Ba6PtRh2 (P-31m)
functional: r²SCAN
energy above the convex hull: 41 meV per atom
E_coh per atom: 3.55 eV atom⁻¹
N(E_F): 0.51 per eV per atom
bare linear specific-heat coefficient γ_b: 10.89 mJ/(mol K²)
density ρ: 5.49 g/cm³
E_form (SOC): -0.329 eV atom⁻¹

Cr2HfO8Rb (C2/m)
functional: r2SCAN+U
energy above the convex hull: 67 meV per atom
N(E_F): 0.24 per eV per atom
bare linear specific-heat coefficient γ_b: 6.8 mJ/(mol K²)
density ρ: 3.91 g/cm³
E_form (SOC): -2.331 eV atom⁻¹

AlBa8In2 (Immm)
functional: r²SCAN
energy above the convex hull: 65 meV per atom
E_coh per atom: 2.48 eV atom⁻¹
N(E_F): 0.46 per eV per atom
bare linear specific-heat coefficient γ_b: 12.1 mJ/(mol K²)
density ρ: 4.64 g/cm³

ThP2 (Pnma)
functional: r²SCAN
energy above the convex hull: 29 meV per atom
E_coh per atom: 5.48 eV atom⁻¹
N(E_F): 0.11 per eV per atom
bare linear specific-heat coefficient γ_b: 0.75 mJ/(mol K²)
density ρ: 7.39 g/cm³
E_form (SOC): -1.239 eV atom⁻¹

LaCu2Al5 (Immm)
functional: r²SCAN
energy above the convex hull: 0.0 meV per atom
E_coh per atom: 4.13 eV atom⁻¹
N(E_F): 0.29 per eV per atom
bare linear specific-heat coefficient γ_b: 5.52 mJ/(mol K²)
density ρ: 4.75 g/cm³

AlCa3GaSi2 (Imm2)
functional: r²SCAN
energy above the convex hull: 0.0 meV per atom
E_coh per atom: 3.70 eV atom⁻¹
N(E_F): 0.24 per eV per atom
bare linear specific-heat coefficient γ_b: 3.99 mJ/(mol K²)
density ρ: 2.70 g/cm³

ScZr2Ir3 (P4/mmm)
functional: r²SCAN
energy above the convex hull: 76 meV per atom
E_coh per atom: 7.08 eV atom⁻¹
N(E_F): 0.60 per eV per atom
bare linear specific-heat coefficient γ_b: 8.46 mJ/(mol K²)
density ρ: 12.73 g/cm³
E_form (SOC): -0.932 eV atom⁻¹

Pd2Tl (Pnma)
functional: r²SCAN
energy above the convex hull: 21 meV per atom
E_coh per atom: 3.67 eV atom⁻¹
N(E_F): 0.42 per eV per atom
bare linear specific-heat coefficient γ_b: 2.94 mJ/(mol K²)
density ρ: 13.3 g/cm³
E_form (SOC): -0.247 eV atom⁻¹

WNi14Zn (P4/mmm)
functional: r²SCAN
energy above the convex hull: 41 meV per atom
E_coh per atom: 4.68 eV atom⁻¹
N(E_F): 0.92 per eV per atom
bare linear specific-heat coefficient γ_b: 34.7 mJ/(mol K²)
density ρ: 10.18 g/cm³
E_form (SOC): -0.021 eV atom⁻¹

CHfZr (C2/m)
functional: r²SCAN
energy above the convex hull: 58 meV per atom
E_coh per atom: 7.26 eV atom⁻¹
N(E_F): 0.60 per eV per atom
bare linear specific-heat coefficient γ_b: 4.23 mJ/(mol K²)
density ρ: 9.19 g/cm³
E_form (SOC): -0.707 eV atom⁻¹

NdMgGa (P-62m)
functional: r²SCAN
energy above the convex hull: 0.0 meV per atom
N(E_F): 0.11 per eV per atom
bare linear specific-heat coefficient γ_b: 0.81 mJ/(mol K²)
density ρ: 5.45 g/cm³

O13P2W3 (P21/m)
functional: r2SCAN+U
energy above the convex hull: 11 meV per atom
N(E_F): 0.02 per eV per atom
bare linear specific-heat coefficient γ_b: 0.9 mJ/(mol K²)
density ρ: 5.44 g/cm³
density of states at the Fermi energy including spin-orbit interaction: 0.04 per eV per atom

PdSi3Y (I4mm)
functional: r²SCAN
energy above the convex hull: 106 meV per atom
E_coh per atom: 5.05 eV atom⁻¹
N(E_F): 0.30 per eV per atom
bare linear specific-heat coefficient γ_b: 3.50 mJ/(mol K²)
density ρ: 5.39 g/cm³

Fe8N3 (C2)
functional: r²SCAN
energy above the convex hull: 108 meV per atom
E_coh per atom: 4.69 eV atom⁻¹
N(E_F): 0.58 per eV per atom
bare linear specific-heat coefficient γ_b: 15.1 mJ/(mol K²)
density ρ: 7.12 g/cm³

Sr3Ca2Ir (C2/c)
functional: r2SCAN+rVV10
energy above the convex hull: 96 meV per atom
E_coh per atom: 3.06 eV atom⁻¹
N(E_F): 0.64 per eV per atom
bare linear specific-heat coefficient γ_b: 9.12 mJ/(mol K²)
density ρ: 3.52 g/cm³
E_form (SOC): -0.063 eV atom⁻¹

C3V7 (Pnma)
functional: r²SCAN
energy above the convex hull: 79 meV per atom
E_coh per atom: 5.99 eV atom⁻¹
N(E_F): 0.60 per eV per atom
bare linear specific-heat coefficient γ_b: 14.1 mJ/(mol K²)
density ρ: 6.34 g/cm³